Simulation summary

With r²SCAN, we obtain for ordered CaNi₂As₀.₅P₁.₅ (P4̄m2) a field gradient Vzz (Ca) of 0.75 ×10²¹ V/m², a field gradient's asymmetry (Ca) of 0.06, a quadrupole coupling size (Ca) of 0.740 MHz, a highest NQR line (Ca) of 0.158 MHz, a field gradient Vzz (As) of -15.6 ×10²¹ V/m² and a field gradient's asymmetry (As) of 0.00.